Compound & Space group & System & Functional & Remark & Result \\
\hline
Hf$_{3}$PtSe$_{8}$ & P$\bar{3}$m1 & (0001)-plane biaxial strain: +1.6% & rVV10 & without LO-TO splitting & highest phonon wavenumber at q = 0 (without LO–TO splitting) 214 1/cm \\
chromium dioxide & Pnma & neutral O vacancy, O-rich growth conditions, 4c site at fractional coordinates (0.46, 0.25, 0.3) & r2SCAN+U & - & energy of formation 1.58 eV \\
C$_{12}$H$_{24}$Br$_{2}$CaN$_{6}$O$_{7}$ & C2 & - & r2SCAN+rVV10 and r2SCAN & - & stiffness coefficient c$_{46}$ -2.1 GPa \\
Mg2Si2AsP3 & C2 & C on P's site, site 2b at 0 0.72 0.5 & r2SCAN with HSE06 band edges & - & (-1/0) defect level above the top of the valence band 0.09 eV; (-1/0) defect level below the bottom of the conduction band 1.84 eV \\
CaLa3Al8 & R3m & - & r²SCAN & - & modulus of elasticity in shear 46.5 GPa; modulus of elasticity 113 GPa; Poisson's ratio ν 0.22; mass density 4.21 g/cm³; bulk modulus 67.3 GPa; universal anisotropic index 0.04 \\
CsErGeSe$_{3}$ & P2$_{1}$/m & - & r2SCAN+rVV10 & - & shortest Ge–Se distance 2.44 angstrom; shortest Er–Se distance 2.79 angstrom; shortest Cs–Se distance 3.58 angstrom \\
MgTi2Pt4Zn & R-3m & - & r²SCAN & - & density of states at the Fermi level with spin-orbit coupling 0.63 per eV per atom; SOC-corrected cohesive energy 4.98 eV atom⁻¹ \\
Sr$_{2}$Ir$_{3}$InGa$_{4}$ & P$\bar{4}$m2 & - & r²SCAN & - & mean atomic volume 20.0 A^3/atom \\